Calculated properties

At the AM05 level, the (010) LaCoC2 surface (space group Cc) (8.1 Å film) shows an E_vac − E_CBM of 2.55 eV. At the DFT-HSE06 level, the (001) Mg14CdZnO16 surface (space group Pmmm) (terminated by Mg4O4 over Mg4O4 and Mg4O4, from the bulk band edges) shows an E_vac − E_CBM of 0.61 eV. According to DFT-HSE06, the (10-11) surface of Cu3VSeS3 (space group R3m) (ending in half a plane of Cu over Se, from the bulk band edges) has an E_vac − E_CBM of 3.01 eV. According to DFT-HSE06, the (001) alpha-Zr2O(PO4)2 surface (terminated by ZrO3 over OP, from the bulk band edges) has an E_vac − E_CBM of 1.46 eV. At the r2SCAN+D3(BJ) level, a sheet of BSe (space group R-3m) (2 layers) shows an E_vac − E_CBM of 2.76 eV. At the DFT-HSE06 level, the (110) surface plane of spodumene (LiAlSi2O6) (terminated by O over AlO, from the bulk band edges) shows an E_vac − E_CBM of 1.60 eV. At the r2SCAN+U level, the (010) surface of MnSiO3 (space group Pbcn) (ending in MnO2 over Mn, from the bulk band edges) shows an E_vac − E_CBM of 2.84 eV. According to DFT (LDA), the (010) Cu2ZnSnSeTe3 surface (space group Cm) (4.2 Å film) has an E_vac − E_CBM of 4.68 eV. According to DFT-HSE06, the (11-20) surface of SrBiO3 (space group R3) (ending in 2 O over O, from the bulk band edges) has an E_vac − E_CBM of 3.01 eV. At the DFT-r2SCAN level, the (31-1) Sr2Ge3O8 surface (space group C2/m) (terminated by O over O and Ge, from the bulk band edges) shows an E_vac − E_CBM of 2.98 eV. At the DFT-HSE06 level, the (010) surface of Na2Mn(NH2)4 (space group P21/c) (ending in half a plane of H over H, H, N, H, N, Na, H, Mn, N, NaH, H, N, H, H, N, H, NaH, N, Mn, H, Na, N, H, N, H, H, 2 H and H, from the bulk band edges) shows an E_vac − E_CBM of 1.38 eV. According to DFT-r2SCAN, the (010) La(CN2)F surface (space group Cmcm) (terminated by F over La, 2 N and 2 C, from the bulk band edges) has an E_vac − E_CBM of 3.15 eV. At the DFT-r2SCAN level, the (010) AuScSnSeS2 surface (space group Cmcm) (terminated by Sn over Au, from the bulk band edges) shows an E_vac − E_CBM of 4.13 eV. According to DFT-HSE06, a sheet of CaMnCl6 (space group C2) (2 layers) has an E_vac − E_CBM of 6.39 eV. According to DFT-PBEsol, the (010) InGa2AsSb2 surface (space group Cm) (8.6 Å film) has an E_vac − E_CBM of 3.93 eV. At the DFT-r2SCAN level, the (110) surface of La2NSeF (space group C2/m) (11.4 Å film) shows an E_vac − E_CBM of 2.32 eV.